Computed values

Within Boltzmann equation in r²SCAN, CaBiTaO5 (Pbca) is found to have a share of the lattice thermal conductivity that is tunnelling between modes at 300 K by the Boltzmann equation in r2SCAN of 49.66 % and a mean width of the phonons, as a share of their frequency, at 300 K by the Boltzmann equation in r2SCAN of 4.63 %.